crystal, space group, system, theory, remark, result
Ga2Al2As3Sb, R3m, -, PET-MAD-S 1.6 (machine-learned potential), -, volume 24.4 Å³/atom
HfTa3SiB3O16, "P-4m2, #115", -, HSE06, -, volume 9.3 Å³/atom
La5Ir2Sb, "I4/mcm, #140", -, r²SCAN, -, calculated band gap with spin-orbit coupling 0.00 eV
BiNbO4, P-1, -, r²SCAN, -, vibrational free energy (50 K) 60 meV/atom; vibrational free energy (100 K) 58 meV/atom; vibrational free energy (200 K) 46 meV/atom; vibrational free energy (298 K) 26 meV/atom; vibrational free energy (600 K) -72 meV/atom; vibrational free energy (1000 K) -258 meV/atom
La3Tl5, "Cmcm, #63", -, r²SCAN, -, unscreened plasma energy of free electrons 2.33 eV; least unscreened plasma energy over polarisations 2.26 eV; lowest plasmon 10.86 eV; plasmonic quality −ε1/ε2 at 633 nm 0.15; sunlight absorbed by an opaque piece 42 %; daylight through a 10 nm film 25 %
Ag(OH)F, "P2_12_12_1, #19", -, r²SCAN, -, distance to the next valence band of its spin 0.45 eV
Mg3WO6, P21/c, -, r²SCAN, -, mean electron effective mass 1.80 m_e
FrNb3O6, "R-3, #148", -, r2SCAN+rVV10, -, volume 17.3 Å³/atom
Cu2ZnGeSe2S2, "Fmm2, #42", -, r2SCAN with spin–orbit coupling, "The undoped crystal's own electrons and holes change the coefficient by 10 μV/K or more up to 10¹⁸ per cm³ at 600 K and up to 10¹⁹ at 900 K, and the second set's often at heavier doping and lower temperature too. Those values, of which some even have their sign reversed, hang on the gap, and on giving electrons and holes the same relaxation time. r2SCAN usually makes a gap too narrow. HSE06 gives these bands a gap of 1.13 eV", "undoped conductivity over relaxation time (a, 300 K) 0.00077 ×10¹⁸ per Ω m s; undoped conductivity over relaxation time (a, 600 K) 0.096 ×10¹⁸ per Ω m s; undoped conductivity over relaxation time (a, 900 K) 0.68 ×10¹⁸ per Ω m s; undoped conductivity over relaxation time (b, 300 K) 0.00050 ×10¹⁸ per Ω m s; undoped conductivity over relaxation time (b, 600 K) 0.076 ×10¹⁸ per Ω m s; undoped conductivity over relaxation time (b, 900 K) 0.58 ×10¹⁸ per Ω m s"
C8H16Au2N8Zn, "C2/m, #12", -, r2SCAN with spin–orbit coupling, -, valence spin splitting 0.00 meV; valence spin splitting coefficient α 0.00 eV Å; conduction spin splitting 0.00 meV; conduction spin splitting coefficient α 0.00 eV Å
orthorhombic BiFeO3, -, P = 2 GPa, HSE06, not the ground state, calculated band gap 1.98 eV
"amorphous Sr-Si-La-Y-O-N (cation ratio Sr:Si:La:Y = 49:35:10:6, N/(N+O) = 0.28)", -, -, r²SCAN, a learned potential made the glass, formation energy -2.639 eV/atom
6H-A Ba3NiSb2O9, -, -, r2SCAN+U, -, net magnetic moment 0.00 μB/atom
ZrNiCuAl, P63mc, -, r²SCAN, -, site moments (Ni) 0.11 μB
BaRh2Cu3, "P6/mmm, #191", -, HSE06, -, lowest optical phonon at the zone centre (negative if imaginary) 74.58 cm⁻¹
strontium in contact with indium arsenide (110), -, -, r²SCAN, -, interface energy -2.77 J/m²